Cs2PbF2I4 [I4/mmm, tetragonal] | GGA-PBEsol (remark: doubtful: the gap is so narrow that the bands may be inverted) | hole mass (harmonic mean over directions) 0.724 m_e
a-InGaZnO4, Al(i) defect | HSE06 hybrid DFT (remark: this method failed its lab check; a learned potential made the glass; only 2 of 6 sites gave a value) | standard deviation over sites of the transition level above valence band (+3/+1) 0.27 eV
Ag2CdSiS4 [I-42m], (100) surface, 11.0 Å film | r2SCAN meta-GGA | surface ionization energy 6.33 eV
BaAg2SnTeSe3 [P1, triclinic] | r2SCAN+rVV10 | elastic constant (C44) 13.5 GPa | elastic constant (C55) 14.9 GPa | elastic constant (C66) 14.9 GPa | elastic constant (C14) 3.9 GPa | elastic constant (C15) -6.1 GPa | elastic constant (C16) -6.1 GPa
CaSnTeO6 [P-31c, trigonal], electrons in the conduction band | HSE06+SOC | Seebeck coefficient at 300 K (doping 1e+18 per cm³) -383 μV/K | Seebeck coefficient at 300 K (doping 1e+19 per cm³) -194 μV/K | Seebeck coefficient at 300 K (doping 1e+20 per cm³) -59 μV/K
La2IrSn [P21/m] | r2SCAN meta-GGA | resistivity times mean free path along worst axis 37.7 ×10⁻¹⁶ Ω m²
CoVO3 [P-1, triclinic], temperature: 600 K | r2SCAN+U | median free path (heat carriers) 16 nm | median speed (heat carriers) 3.7 km/s | median lifetime (heat carriers) 3.4 ps
rhombohedral Al4C3(0001) with a cubic Na2Te(111) overlayer | r2SCAN+rVV10 | work of separation 0.339 J/m² | shortest distance across 2.82 Å | interface dipole -0.466 eV